Sn14GeC (space group F-43m) | r2SCAN+rVV10 | unit cell volume 1998 Å³ | number of formula units Z 4 | volume per atom 31.23 Å³
Zr3W2AlC2 (space group P3m1) | PBEsol | cell volume (Z = 1) 125.1 Å³
Cl (space group P2_1/c) | LDA | cell volume V 89.93 Å³ | number of atoms in the cell 4 | volume per atom 22.48 Å³
La3Zn2Si2 (space group Immm) | r2SCAN | unit cell volume (Z = 2) 350.1 Å³
SmMn6Sn4Ge2 (space group P6/mmm) | r2SCAN | cell volume V 236.5 Å³ | number of atoms in the cell 13
HfSiO4 (space group Pmma) | PBE | volume of the unit cell 277.2 Å³ | number of formula units Z 2 | volume per atom 23.10 Å³
MgIn2 (space group I4/mmm) | PBEsol | unit-cell volume (6 atoms) 141.4 Å³
MoSI (space group F-43m) | rev-vdW-DF2 | volume of the unit cell 1113 Å³ | number of formula units Z 16
Ti53AgC27N27 (space group P1) | r2SCAN | volume of the conventional unit cell 1064 Å³ | number of atoms in the cell 108 | volume per atom 9.850 Å³
ZnSi (space group P2_1/m) | PET-OMat-S (machine-learned potential) | cell volume V 73.71 Å³ | number of formula units Z 2
CaCrO4 (space group Imma) | r2SCAN | conventional cell volume (24 atoms) 334.4 Å³ | volume per atom 13.93 Å³
La3SbSe3 (space group R3c) | PBEsol | conventional cell volume (hexagonal axes) 1132 Å³ | number of atoms in the cell 42 | volume per atom 26.95 Å³